CaLi2Na2P2 (No. 166) by SG4 -> cell volume (hexagonal axes, Z = 3) 402.6 Å³, volume per atom 19.17 Å³
TiIn2FCl4 (No. 123) by DFT (PBEsol) -> cell volume 205.4 Å³, number of formula units Z 1
SrSnO2 (P4mm) by PBE+D3(BJ) -> cell volume 67.30 Å³, number of atoms in the cell 4, volume per atom 16.82 Å³
GeI3 (Pnma) by r²SCAN+rVV10 -> cell volume 1370 Å³, number of atoms in the cell 32
ZrTlCsF8 (No. 15) by HSE06 hybrid DFT -> cell volume (44 atoms) 636.7 Å³
HgCdMg2Te4 (No. 156) by DFT-LDA -> cell volume 260.7 Å³, number of formula units Z 1
zircon-type VDyO4 by r2SCAN meta-GGA -> cell volume 319.8 Å³, number of formula units Z 4, volume per atom 13.32 Å³
CuNb (No. 123) by mBEEF -> cell volume (2 atoms) 28.98 Å³
IrSnTe4 (No. 12) by r²SCAN+rVV10 -> cell volume 333.4 Å³, number of formula units Z 2, volume per atom 27.78 Å³
Cd3Pt (No. 139) by r²SCAN+SOC -> cell volume (8 atoms) 147.4 Å³
BiSb3Te6 (No. 8) by MACE-MPA-0+D3(BJ) (machine-learned potential) -> cell volume 643.7 Å³, number of atoms in the cell 20
α-quartz GeO2 by PET-MAD-S 1.6 (machine-learned potential) -> cell volume (9 atoms) 123.2 Å³